Computed values

With LDA, we obtain for hexagonal GST147 a volume of the unit cell (Z = 1) of 365.3 Å³ and a volume per atom of 30.45 Å³.

Calculations on tetragonal AgCuZnPbSe4 in I-4 with PBEsol yield a unit cell volume (Z = 2) of 397.1 Å³ and a volume per atom of 24.82 Å³.

Calculations on BaGaAlSe4 in P4/nbm with PBEsol yield a unit-cell volume (Z = 2) of 394.7 Å³.

Calculations on rhombohedral Al5P2AsSb2 in R3m with r2SCAN yield a volume of the unit cell (hexagonal axes) of 1463 Å³, a number of formula units Z of 6 and a volume per atom of 24.38 Å³.

With r2SCAN, we obtain for cubic K3Ba4AgHf4Ta4O24 in P-43m a conventional cell volume of 545.6 Å³ and a number of atoms in the cell of 40.

Calculations on YScO3 in R-3c with PBE yield a unit cell volume (hexagonal axes) of 381.0 Å³, a number of atoms in the cell of 30 and a volume per atom of 12.70 Å³.

Calculations on rhombohedral germanium carbide in R-3m with MACE-MPA-0 (machine-learned potential) yield a volume of the unit cell (hexagonal axes) of 154.3 Å³, a number of atoms in the cell of 12 and a volume per atom of 12.86 Å³.

With SOGGA, we obtain for orthorhombic MgZr3Ir2NiZn2 in Amm2 a cell volume V of 298.3 Å³ and a number of atoms in the cell of 18.

Calculations on Sc8Si in I4/mmm with HSE06 yield a conventional cell volume (18 atoms) of 415.1 Å³ and a volume per atom of 23.06 Å³.

With r²SCAN+D3(BJ)-ATM, we obtain for tetragonal intermetallic La3AuZn2 in P4/mmm a unit cell volume of 156.9 Å³ and a number of formula units Z of 1.

Calculations on hexagonal magnesium vanadium sulfide Mg3VS4 in P6_3/mmc with r²SCAN+rVV10 yield a volume of the conventional unit cell of 545.0 Å³ and a number of atoms in the cell of 32.

With WC, we obtain for L12 Pt3Sn in Pm-3m a unit-cell volume (Z = 1) of 65.23 Å³.

Calculations on triclinic Sn4Ge4Te9S3 in P1 with rVV10 yield a conventional cell volume of 647.9 Å³ and a number of formula units Z of 1.

Calculations on monoclinic Cu2ZnSnTeSe3 in Cm with r2SCAN yield a conventional cell volume of 390.9 Å³ and a number of atoms in the cell of 16.

With r²SCAN+rVV10, we obtain for tetragonal IrSi4O10 in P4/ncc a volume of the unit cell of 813.7 Å³ and a number of formula units Z of 4.

Calculations on ilmenite-type MgGeO3 in R-3 with r²SCAN0 yield a cell volume V (hexagonal axes, 30 atoms) of 283.8 Å³ and a volume per atom of 9.460 Å³.